Computed values

1. alumotantite (AlTaO₄), O vacancy: the study of a defect (r2SCAN, against HSE06's band edges) oxygen vacancy formation energy (oxygen-poor limit, EF at midgap) -0.32 eV